Formula; Space group; Functional; Bulk modulus K [GPa]
Y8PtSb3Te4; R-3m; r²SCAN+rVV10; 63
MnFe2Ni3; Amm2, orthorhombic; PBEsol; 133
ScCrC2; P63/mmc, hexagonal; r²SCAN+rVV10; 195
Rh4PdPt3; C2/m, monoclinic; r2SCAN; 253
InSb4Te7; P-3m1; r²SCAN+rVV10; 34
Cu4ZrS4; I-42m, tetragonal; r2SCAN; 80
Sr3TeO6; P21/c; r2SCAN; 113
ordered Sr0.5Ca0.5NiAgSi2; C222, orthorhombic; HISS; 98
In6PAs2Sb3; P1, triclinic; PET-MAD-S 1.6 (machine-learned potential); 50
BiSeCl; P21/m, monoclinic; rVV10; 25
chalcopyrite MgSiP2; -; LDA; 79
Sr3NF3; Pm-3m, cubic; r2SCAN; 65